r2SCAN with HSE06 band edges gives C on Sb's site in Hf2ZrPt4Sb4 (I-42m) (site 4e at 0 0 0.27, in the growth that favours it most) a defect formation energy E^f for a mid-gap Fermi level of 5.97 eV.

r2SCAN+SOC predicts that Al1 F6 Rh1 (R3̄) has a m_e* of 4.67 m₀.

r2SCAN gives C2 Ge2 Nb1 Ti3 (P3m1) a n(Ge 4p) per atom summed over filled states of 2.8, a centroid of the occupied Ge 4p PDOS (E_F = 0) of -3.36 eV, a n(C 2p) per atom summed over filled states of 3.3 and a centroid of the occupied C 2p PDOS (E_F = 0) of -3.96 eV.

r2SCAN gives the Ba2 Ga1 P1 Se2(101) surface (Pnma) a surface formation energy of 0.50 J/m2.